Simulation summary

[r2SCAN and r2SCAN+U] Co1 La1 O4 Sr1 (#107): refractive indices for light polarised (across c) = 2.501, refractive indices for light polarised (along c) = 2.415
[r2SCAN meta-GGA] ordered LiTa₀.₂₅Nb₀.₇₅O₃ (#146): refractive indices for light polarised (across c) = 2.217, refractive indices for light polarised (along c) = 2.179
[r2SCAN meta-GGA] Ag2 La2 O2 Se1 Te1 (#99): refractive indices for light polarised (across c) = 2.692, refractive indices for light polarised (along c) = 2.620
[r2SCAN and r2SCAN+rVV10] cadmium indium selenide (#111): refractive indices for light polarised (across c) = 2.595, refractive indices for light polarised (along c) = 2.569
[r2SCAN meta-GGA] Br6 O1 Sr4 (#186): refractive indices for light polarised (across c) = 1.817, refractive indices for light polarised (along c) = 1.825
[r2SCAN meta-GGA] BaCu2ZrS4 (I222): refractive indices for light polarised (along a) = 2.584, refractive indices for light polarised (along b) = 2.419, refractive indices for light polarised (along c) = 2.483
[r2SCAN and r2SCAN+rVV10] YBiSe3 (R3m): refractive indices for light polarised (across c) = 3.271, refractive indices for light polarised (along c) = 2.707
[r2SCAN meta-GGA] GaAsO4 (C2221): refractive indices for light polarised (along a) = 1.661, refractive indices for light polarised (along b) = 1.660, refractive indices for light polarised (along c) = 1.655
[r2SCAN meta-GGA] H1 Li1 O3 P1 Tl1 (#5): refractive indices for light polarised (along b) = 1.810, refractive indices for light polarised (at θ = 64° from z and φ = 0° from x) = 1.829, refractive indices for light polarised (at θ = 26° from z and φ = 180° from x) = 1.858
[r2SCAN meta-GGA] ordered Mg₀.₆Hg₀.₄Se (#119): refractive indices for light polarised (across c) = 2.568, refractive indices for light polarised (along c) = 2.396
[r2SCAN meta-GGA] Ga2 Mg1 O6 Ti1 (#146): refractive indices for light polarised (across c) = 2.117, refractive indices for light polarised (along c) = 2.046
[r2SCAN and r2SCAN+rVV10] MgInAlTe4 (I-4): refractive indices for light polarised (across c) = 2.655, refractive indices for light polarised (along c) = 2.671
[r2SCAN meta-GGA] Y3CuSiSe7 (P63): refractive indices for light polarised (across c) = 2.845, refractive indices for light polarised (along c) = 2.781
[r2SCAN meta-GGA] ordered AgIn₀.₅Al₀.₅Se₂ (#82): refractive indices for light polarised (across c) = 2.654, refractive indices for light polarised (along c) = 2.627
[r2SCAN and r2SCAN+rVV10] KNdSiS4 (P21): refractive indices for light polarised (at θ = 3° from z and φ = 0° from x) = 1.940, refractive indices for light polarised (along b) = 2.142, refractive indices for light polarised (at θ = 87° from z and φ = 180° from x) = 2.198
[r2SCAN and r2SCAN+rVV10] Ca1 P4 Sr2 (#43): refractive indices for light polarised (along a) = 3.082, refractive indices for light polarised (along b) = 2.879, refractive indices for light polarised (along c) = 2.797